First-principles data

Crystal & Symmetry & Method & Maximum local magnetic moment [Bohr magnetons] & net magnetization [T] \\
\hline
Li2Ag5F12 & Pnnn & r2SCAN & 0.54 & 0.05 \\